ordered Mg₀.₅Zn₀.₅S (P4̄m2, tetragonal) by Kwant, on bands from HSE06 with spin-orbit coupling => tunnelling current density under 0.3 V reverse bias -4.23 log₁₀ of A/cm²